Simulation summary

At the r2SCAN+rVV10 level, tetragonal Rb2K2SI2 (I4/mmm, tetragonal) shows a mean atomic volume of 45.6 Å^3/atom.
At the DFT-r2SCAN level, Heusler Rh2MnSn (remark: metallic, and in good metals electrons carry most of the heat) shows an electronic contribution to the thermal conductivity (WF law, PBEsol, 300 K) of 52 W/(m·K), a Pugh ratio (K/G) of 2.70, a longitudinal acoustic velocity of 5.21 km s⁻¹, a transverse acoustic velocity of 2.59 km s⁻¹, a Debye velocity of 2.91 km s⁻¹, a θ_D of 349 K and a κ_L,min of 0.94 W/(m·K).
At the r2SCAN+rVV10 level, Cu3NbSe4(110) with a ZrGeTe4(010) overlayer shows an interfacial work of separation of 0.37 J m⁻², a minimum interfacial distance of 2.61 Å and an interface dipole potential step ΔV of -0.18 eV.
According to DFT-r2SCAN, orthorhombic CaNi4Ga (Cmmm, orthorhombic) has a stiffness coefficient c44 of 52.9 GPa, a stiffness coefficient c55 of 89.4 GPa and a stiffness coefficient c66 of 54.3 GPa.
At the DFT-r2SCAN level, monoclinic Bi5Cu4S10 (C2/m, monoclinic) shows a color coordinate L* of 69, a CIE 1976 a* coordinate of 0.00, a b* coordinate in CIELAB colour space of -3 and a C* of 3.
According to r2SCAN+rVV10, rhombohedral Y8As3PSe3 (R-3m, rhombohedral) has a 4d-projected electron count per Y site in the occupied bands of 2.1, a 4s-projected electron count per As site in the occupied bands of 1.5, an occupied As 4s band center relative to the Fermi level of -11.37 eV, a 4p-projected electron count per As site in the occupied bands of 3.9, an occupied As 4p band center relative to the Fermi level of -3.23 eV and a 3p-projected electron count per P site in the occupied bands of 3.9.
At the r2SCAN+rVV10 with HSE06 band edges level, Se vacancy in Cs2Ac2ZrSe6 (C2/m) (site 8j at 0.21 0.15 0.69) (remark: further charges may be stable) shows a number of unpaired electrons in the +2 charge state of 0.00 and a number of unpaired electrons in the +1 charge state of 1.
According to DFT-r2SCAN, orthorhombic Rb2SiP2 (Ibam, orthorhombic) has a mean atomic volume of 29.9 Å^3/atom.
At the DFT-r2SCAN level, monoclinic PdAuCu3 (C2/c, monoclinic) ([010], [100] shear strain component = +3%) shows a calculated band gap of 0.00 eV.
According to DFT-PBEsol, orthorhombic Ga5AlP4Sb2 (Pmm2, orthorhombic) has a wavenumber of the lowest-lying optical phonon at the Brillouin zone centre (negative if imaginary) of 48.44 cm⁻¹.
At the DFT-r2SCAN level, rhombohedral Ba6RhAg (R-3, rhombohedral) shows a plasma frequency ω_p of 1.83 eV, a Fermi velocity v_F (rms) of 2.82 ×10⁵ m/s, a λ × ρ_0 of 46.9 ×10⁻¹⁶ Ω m², a ħω_p,min of 1.62 eV, a largest principal plasma frequency of 2.20 eV and a resistivity–mean free path product along the best axis of 34.3 ×10⁻¹⁶ Ω m².
At the DFT-r2SCAN level, tetragonal Hf5Co2Pt (I4/mcm, tetragonal) shows a small-sphere absorption in water over the 400–700 nm range of 14 μm²/μm³ and a small-sphere absorption in water over the 700–1350 nm range of 4.4 μm²/μm³.